Computed values

## Cd<sub>4</sub>TeSe<sub>3</sub> (Pmm2), neutral vacancy on the selenium sublattice (V<sub>Se</sub>)
r2SCAN+rVV10 results
total magnetic moment change ΔM upon vacancy formation: 0.00 μB

## NbTaMg<sub>6</sub>N<sub>6</sub> (Amm2)
PET-OMat-S (machine-learned potential) results
enthalpy of formation: -0.8 eV per atom

## Cs2CmNb2O7 (Cmcm)
r²SCAN results
mean atomic volume: 16 Å^3/atom

## Fe<sub>2</sub>BaF<sub>7</sub> (P-1)
r2SCAN+U results
Curie–Weiss temperature: -69 K

## ZrCs<sub>2</sub>Se<sub>3</sub> (Cmcm)
r2SCAN with spin–orbit coupling results
σ<sub>aa</sub>/τ at zero doping and T = 900 K: 1.9e-05 ×10¹⁸ per Ω m s
undoped electrical conductivity over relaxation time along the b axis at 900 K: 2.9e-05 ×10¹⁸ per Ω m s
intrinsic c-axis conductivity normalised by the relaxation time τ at 900 K: 0.0013 ×10¹⁸ per Ω m s

## Ga<sub>4</sub>Ru<sub>3</sub>Co (P4/mmm)
r²SCAN results
remark: With all its spins parallel, the crystal lies 14 meV per spin above this order in r2SCAN, which is far less than in the model. So its spins don't follow the model, and none of these values can be relied on
site-averaged Co spin moment m<sub>s</sub> in atom-centred spheres: 0.90 μB

## In<sub>5</sub>Mg<sub>3</sub>Ir<sub>4</sub> (P-43m)
r²SCAN results
density: 9.453 g/cm3
nearest-neighbor distance averaged over all atoms: 2.721 angstrom
lattice parameter along the a axis: 6.289 angstrom
avg. NN distance at the Ir site (8 neighbors): 2.723 angstrom

## C<sub>8</sub>H<sub>6</sub>N<sub>2</sub>S<sub>6</sub> (P2<sub>1</sub>/c)
r2SCAN+rVV10 results
number of 3p electrons per sulfur atom in filled states: 4.0
occupied S 3p band centre relative to the VBM: -2.56 eV

## AgSc<sub>2</sub>S (Cmcm)
r²SCAN results
CIELAB lightness: 73
colour parameter a*: 10
yellowness (b*): 11
CIELAB chroma: 14

## rubidium cadmium bromide (Pnma)
r2SCAN+rVV10 shifted to the HSE06 gap results
static index of refraction (electronic only): 1.87
electronic contribution to the dielectric constant: 3.50
optical constant n at 589 nm: 1.92
optical anisotropy Δn in the long-wavelength limit: 0.015
birefringence at a wavelength of 589 nm: 0.016
Abbe number: 28

## Nb<sub>2</sub>Ta<sub>4</sub>Ge<sub>3</sub>C<sub>3</sub> (C2/c)
r²SCAN results
electronic DOS at the Fermi energy: 0.31 per eV per atom

## LiCsS (R-3m)
GGA-PBEsol results
remark: doubtful
orientationally averaged effective hole mass (harmonic average): 2.138 m_e